Simulation summary

1. PtCoO2 [R-3m, #166]: r²SCAN+U incompressibility 262 GPa
2. LuSiGeNbO8 [I-4m2, #119]: DFT (PBE) incompressibility 191 GPa
3. BiGdTe [P4/nmm, #129]: DFT (r2SCAN) incompressibility 60 GPa
4. Mg3As2 [C2/m, #12]: DFT (PBEsol) incompressibility 57 GPa
5. ordered Hf0.25Ti0.75H2 [I4/mmm, #139]: PET-OMAD-S (machine-learned potential) (remark: doubtful: it relaxed to a cell whose proportions differ from the given one's by over 8%) incompressibility 148 GPa
6. O3-NaRhO2 [R-3m]: DFT (PBEsol) incompressibility 130 GPa
7. ScCaGeH [P-6m2, #187]: DFT-LDA incompressibility 63 GPa
8. ordered Mg0.5Hg0.5Te [P3m1, #156]: DFT (PBE) incompressibility 34 GPa
9. PbFCl-type CaBrF [P4/nmm, #129]: r²SCAN+rVV10 incompressibility 33 GPa
10. Be9Ni [R-3m, #166]: DFT (r2SCAN) incompressibility 138 GPa
11. AlYN2 [P3m1, #156], (0001) in-plane biaxial strain of +2%: DFT (PBEsol) incompressibility 130 GPa
12. Bi2Au3K2Rb [R-3m, #166]: r²SCAN+rVV10 incompressibility 24 GPa
13. MoNb [Pm-3m, #221]: PET-OMAD-S (machine-learned potential) incompressibility 201 GPa
14. Gd4Mg5Ag7 [P-43m]: DFT (PBE) incompressibility 57 GPa
15. AlCo3 [Pm-3m, #221]: DFT (r2SCAN) incompressibility 155 GPa
16. zinc blende GaSb: DFT (PBE) incompressibility 46 GPa [experiment: bulk modulus = 56 GPa (zincblende)]
17. ordered V3Sn0.5Si0.5 [Pm-3, #200]: DFT (PBE) incompressibility 175 GPa
18. HfAl3B8 [P6/mmm]: DFT (PBEsol) incompressibility 210 GPa
19. LuNaS2 [C2/m, #12]: DFT (r2SCAN) incompressibility 59 GPa
20. TiHf2C3 [P-3m1, #164]: SevenNet-0 (machine-learned potential) incompressibility 247 GPa
21. Mg2BaSi2 [I4/mmm, #139]: PET-OMAD-S (machine-learned potential) incompressibility 48 GPa
22. AuCs [Pm-3m, #221], under an applied pressure of 1.5 GPa: DFT (PBEsol) incompressibility 23 GPa
23. Cd2P3Cl [C2/c]: DFT (r2SCAN) incompressibility 49 GPa
24. Ba3GeSi2O9 [P1]: DFT (r2SCAN) incompressibility 63 GPa
25. CdS [P6_3mc, #186]: PET-OMAD-S (machine-learned potential) incompressibility 60 GPa [experiment: CdS (wurtzite, P63mc): bulk modulus = 62 GPa (298 K)]
26. Nb4ErC5 [P6_3/mmc, #194]: DFT (r2SCAN) incompressibility 267 GPa
27. Cr [Im-3m, #229], under an applied pressure of 2 GPa: PET-OMAD-S (machine-learned potential) incompressibility 256 GPa [experiment: Cr (Im-3m) at ambient pressure: bulk modulus = 160.2 GPa]
28. Hg2MgS3 [I-4m2, #119]: DFT (PBEsol) incompressibility 59 GPa
29. Mo2AsB [P-6m2, #187]: DFT (PBEsol) incompressibility 240 GPa
30. AlAgLi2 [F-43m, #216]: DFT (PBEsol) incompressibility 57 GPa
31. ordered Hg0.5Zn0.5Te [P6_3mc, #186]: DFT (PBE) incompressibility 38 GPa
32. HfTi2CN2 [I4/mmm, #139]: MACE-MPA-0 (machine-learned potential) incompressibility 270 GPa